First-principles data

La₁₂Sn₅S₂₈ (lanthanum tin sulfide) [P1]
functional: r2SCAN+rVV10
effective mass mn* for electrons 19° away from the c axis: 5.8 mₑ
electron effective mass at 17° from the normal to the bc plane: 8.4 mₑ
electron effective mass me* at 21° to [011̄]: 28 mₑ

SrLa2Sn2 [P4/mbm]
functional: r2SCAN
volume-normalised absorption cross-section of a small spherical particle in water over 400–700 nm: 17 μm²/μm³
volume-normalised absorption cross-section of a small spherical particle in water over 700–1350 nm: 4.4 μm²/μm³